DFT results

La2RhAu (space group Amm2) | r²SCAN | width of hyperbolic range 0.00 eV | mean interband ε2 from 800 to 2500 nm 32
ordered Hf0.25Zr0.75 (space group Pmmn) | r²SCAN | width of hyperbolic range 0.00 eV | mean interband ε2 from 800 to 2500 nm 42
LaMg11Pd (space group C2/m) | r²SCAN | width of hyperbolic range 0.00 eV | mean interband ε2 from 800 to 2500 nm 54
Mg2BiN (space group R-3m) | r²SCAN | width of hyperbolic range 1.77 eV | mean interband ε2 from 800 to 2500 nm 1.5
SrAgGa3 (space group I4mm) | r²SCAN | width of hyperbolic range 0.00 eV | mean interband ε2 from 800 to 2500 nm 24
Zn2Ga5Sn (space group Immm) | r²SCAN | width of hyperbolic range 0.00 eV | mean interband ε2 from 800 to 2500 nm 108
ordered Cu7In0.5Ga0.5 (space group P4/mmm) | r²SCAN | width of hyperbolic range 0.00 eV | mean interband ε2 from 800 to 2500 nm 22
YNi2Al (space group Pmmn) | r²SCAN | width of hyperbolic range 0.00 eV | mean interband ε2 from 800 to 2500 nm 37
Sr3Rh2Ga9 (space group Immm) | r²SCAN | width of hyperbolic range 0.00 eV | mean interband ε2 from 800 to 2500 nm 36
AgSb5 (space group Cmmm) | r²SCAN+rVV10 | width of hyperbolic range 0.00 eV | mean interband ε2 from 800 to 2500 nm 54
Y2Cu5Zn12 (space group R-3m) | r²SCAN | width of hyperbolic range 0.00 eV | mean interband ε2 from 800 to 2500 nm 62
ordered Mg2.5Zn0.5In (space group P6_3/mmc) | r²SCAN | width of hyperbolic range 0.00 eV | mean interband ε2 from 800 to 2500 nm 39
ScMgPd2 (space group P4/mmm) | r²SCAN | width of hyperbolic range 0.00 eV | mean interband ε2 from 800 to 2500 nm 19
Ag6InGa5 (space group C2/m) | r²SCAN | width of hyperbolic range 0.00 eV | mean interband ε2 from 800 to 2500 nm 38
Ni5CuSi3 (space group P6_3/mcm) | r²SCAN | width of hyperbolic range 0.00 eV | mean interband ε2 from 800 to 2500 nm 20
Ga4Bi (space group Imma) | r²SCAN | width of hyperbolic range 0.00 eV | mean interband ε2 from 800 to 2500 nm 102
Ti6RhAs2 (space group P-62m) | r²SCAN | width of hyperbolic range 0.00 eV | mean interband ε2 from 800 to 2500 nm 41
La8CuSn2 (space group C2/m) | r²SCAN | width of hyperbolic range 0.00 eV | mean interband ε2 from 800 to 2500 nm 45
CuZn2 (space group Cmcm) | r²SCAN | width of hyperbolic range 0.00 eV | mean interband ε2 from 800 to 2500 nm 12
FeNi9Ga2 (space group P4/mmm) | r²SCAN | width of hyperbolic range 0.00 eV | mean interband ε2 from 800 to 2500 nm 59
Ba3Rh4Si16 (space group I4/mmm) | r²SCAN | width of hyperbolic range 0.00 eV | mean interband ε2 from 800 to 2500 nm 43
NdPt2Ge2 (space group P4/nmm) | r²SCAN | width of hyperbolic range 0.00 eV | mean interband ε2 from 800 to 2500 nm 33
Hf6ZrIn (space group Amm2) | r²SCAN | width of hyperbolic range 0.00 eV | mean interband ε2 from 800 to 2500 nm 49
LaPdAuSn2 (space group P2_1/m) | r²SCAN | width of hyperbolic range 0.00 eV | mean interband ε2 from 800 to 2500 nm 30
BaLa2Mg (space group P4mm) | r²SCAN | width of hyperbolic range 0.00 eV | mean interband ε2 from 800 to 2500 nm 45
BaCa5Zn4 (space group P4/mmm) | r²SCAN | width of hyperbolic range 0.00 eV | mean interband ε2 from 800 to 2500 nm 24
Y5HgSe4 (space group I4/m) | r²SCAN+rVV10 | width of hyperbolic range 0.00 eV | mean interband ε2 from 800 to 2500 nm 24
NiRhSe4 (space group P2/m) | r²SCAN+rVV10 | width of hyperbolic range 0.00 eV | mean interband ε2 from 800 to 2500 nm 36
TiNbAuGa (space group Pmmm) | r²SCAN | width of hyperbolic range 0.00 eV | mean interband ε2 from 800 to 2500 nm 44
Ca2AgAu4Sn3 (space group P-4m2) | r²SCAN | width of hyperbolic range 0.00 eV | mean interband ε2 from 800 to 2500 nm 29
MgZn10In (space group Pmmm) | r²SCAN | width of hyperbolic range 0.00 eV | mean interband ε2 from 800 to 2500 nm 80
Ti4GePN2 (space group P-6m2) | r²SCAN | width of hyperbolic range 0.00 eV | mean interband ε2 from 800 to 2500 nm 38